Computed values

r2SCAN run on Ti5Si3/N-terminated diamond (111) stack finished: interfacial energy per unit area (γ_int) = 5.06 J/m2
HSE06 run on orthorhombic-I hafnium dioxide, N at the O position, multiplicity 8, Wyckoff letter c, fractional position 0.13, 0.71, 0.37 finished: ZPL energy for electron capture by the 0 charge state = 3.56 eV, E_rel (e⁻ capture at q = 0) = 1.32 eV, average phonon energy ⟨ħω⟩ for electron trapping at a defect of charge 0 = 52 meV, lower bound on the Huang–Rhys factor S for electron capture in charge state 0 = 25.6, classical barrier for electron capture by multiphonon emission at a center of charge 0 = 0.95 eV, peak emission energy E_em for electron capture at charge 0 (if radiative) = 2.24 eV
r2SCAN+rVV10 shifted to the HSE06 gap run on KRaTaS4 in P21/m, No. 11 finished: refractive index approximately perpendicular to (001) at a wavelength of 589 nm = 2.19, n_b(589 nm) = 2.24, n(589 nm) at 4° from the a axis = 2.26
HSE03+SOC run on Pt2GeSi2 in P63/mmc, No. 194 finished: calculated E_gap = 0.00 eV